DFT results

| Formula | Symmetry | Method | Unit cell volume [Å³] | Number of atoms in the cell |
|---|---|---|---|---|
| Cr2AsBr2I | Pmm2 | rev-vdW-DF2 | 150.3 | 6 |